DFT results

a film of trigonal GaPO4 (0001) on rhombohedral YOF (0001) was studied in r2SCAN+rVV10 with HSE06 band edges, where its valence offset (film less substrate) equals -1.82 eV and its conduction offset (film less substrate) equals -1.77 eV.
Within r2SCAN+rVV10 with HSE06 band edges, a film of zinc-blende BN (111)B on tetragonal Ba2TiSi2O8 (100) is found to have a valence offset (film less substrate) of 3.46 eV and a conduction offset (film less substrate) of 3.40 eV.
Within r2SCAN+rVV10 with HSE06 band edges, a film of orthorhombic LaYO3 (100) on monoclinic Pb2O3 (10-1) is found to have a valence offset (film less substrate) of -0.45 eV and a conduction offset (film less substrate) of 3.92 eV.
Within r2SCAN+rVV10 with HSE06 band edges, a film of monoclinic LuNbO4 (010) on chalcopyrite CaGeN2 (110) is found to have a valence offset (film less substrate) of -2.64 eV and a conduction offset (film less substrate) of -1.45 eV.
Within r2SCAN+rVV10 with HSE06 band edges, a film of 6H SiC (10-10) on rhombohedral LaCuO2 (01-12) is found to have a valence offset (film less substrate) of 0.07 eV and a conduction offset (film less substrate) of -0.83 eV.
In experiments on the interface of Ge with BaTiO3, the conduction band offset is 0.1 eV (in size, approximate; epitaxial a-axis film on Ge with half-monolayer Sr template). Within r2SCAN+rVV10 with HSE06 band edges, a film of tetragonal BaTiO3 (100) on cubic Ge (100) (remark: this method missed its lab check) is found to have a valence offset (film less substrate) of -3.08 eV and a conduction offset (film less substrate) of -0.47 eV.
a film of cubic GaAs (110) on tetragonal BaTiO3 (110) was studied in r2SCAN+rVV10 with HSE06 band edges, where its valence offset (film less substrate) equals 3.33 eV and its conduction offset (film less substrate) equals 1.35 eV.
a film of tetragonal WO3 (001) on α-B6O (01-12) was studied in r2SCAN+rVV10 with HSE06 band edges, where its valence offset (film less substrate) equals -1.85 eV and its conduction offset (film less substrate) equals -2.99 eV.
P-4m2 InGaSb2(100) [zincblende (110)] on Pnma MoO3(100) was studied in r2SCAN+rVV10 with HSE06 band edges, where its valence offset (film less substrate) equals 2.53 eV and its conduction offset (film less substrate) equals -0.558 eV.
a film of chalcopyrite-type ZnSnSb2 (100) on chalcopyrite CuInTe2 (001), fit 2 was studied in r2SCAN+rVV10 (remark: not checked against measurements), where its valence offset (film less substrate) equals -0.07 eV and its conduction offset (film less substrate) equals -0.30 eV.
a film of trigonal BaMg2Sb2 (0001) on cubic Ge (100), fit 2 was studied in r2SCAN+rVV10 with HSE06 band edges, where its valence offset (film less substrate) equals -0.624 eV and its conduction offset (film less substrate) equals -0.129 eV.
P4/nmm BiOI(001) on Pm-3m BaSnO3(110), fit 2 was studied in r2SCAN+rVV10 with HSE06 band edges, where its valence offset (film less substrate) equals 0.759 eV and its conduction offset (film less substrate) equals 0.186 eV.
Within r2SCAN+rVV10 with HSE06 band edges, a film of orthorhombic Bi2SiO5 (100) on tetragonal AlGaAs2 (112) [zincblende (110)] is found to have a valence offset (film less substrate) of -2.50 eV.
a film of layered hexagonal MgMoN2 (0001) on orthorhombic LiB3O5 (100) was studied in r2SCAN+rVV10 with HSE06 band edges, where its valence offset (film less substrate) equals 6.03 eV and its conduction offset (film less substrate) equals -1.11 eV.
Within r2SCAN+rVV10 with HSE06 band edges, a film of K2NiF4-type Ba2ZrS4 (001) on rhombohedral NaLuS2 (10-14) is found to have a valence offset (film less substrate) of -0.0834 eV and a conduction offset (film less substrate) of -1.97 eV.
a film of trigonal SrZn2P2 (0001) on cubic Mg2Si (111) was studied in r2SCAN+rVV10 with HSE06 band edges, where its valence offset (film less substrate) equals -0.30 eV and its conduction offset (film less substrate) equals 0.61 eV.
a film of rhombohedral RbTbS2 (0001) on orthorhombic InPO4 (010) was studied in r2SCAN+rVV10 with HSE06 band edges (remark: 4f levels left out), where its valence offset (film less substrate) equals 3.90 eV and its conduction offset (film less substrate) equals 2.50 eV.
a film of cubic AlAs (110) on cubic GaP (110) was studied in r2SCAN+rVV10 with HSE06 band edges, where its valence offset (film less substrate) equals 0.03 eV.
a film of matlockite-type NdOCl (001) on cubic Si (100) was studied in r2SCAN+rVV10 with HSE06 band edges (remark: 4f levels left out), where its valence offset (film less substrate) equals -1.89 eV and its conduction offset (film less substrate) equals 2.93 eV.
Within r2SCAN+rVV10 with HSE06 band edges, a film of rhombohedral Ca2AsI (10-14) on monoclinic La2SiO5 (010) is found to have a valence offset (film less substrate) of 3.00 eV and a conduction offset (film less substrate) of -1.14 eV.
Within r2SCAN+rVV10 with HSE06 band edges, a film of tetragonal InGaAs2 (100) [zincblende (110)] on tetragonal Cu2CdSiTe4 (001) is found to have a valence offset (film less substrate) of -0.18 eV and a conduction offset (film less substrate) of -0.76 eV.
Within r2SCAN+rVV10, a film of tetragonal AlInAs2 (100) [zincblende (110)] on tetragonal ZnSnAs2 (110) (remark: not checked against measurements) is found to have a valence offset (film less substrate) of -0.31 eV and a conduction offset (film less substrate) of 0.55 eV.
Pnma Mg2SiO4(010) on R-3c Al2O3(01-12) was studied in r2SCAN+rVV10 with HSE06 band edges, where its valence offset (film less substrate) equals 0.390 eV and its conduction offset (film less substrate) equals -1.02 eV.
Within r2SCAN+rVV10 with HSE06 band edges, Fm-3m CaF2(111) on P-3m1 TiS2(0001) is found to have a valence offset (film less substrate) of -3.29 eV and a conduction offset (film less substrate) of 5.59 eV.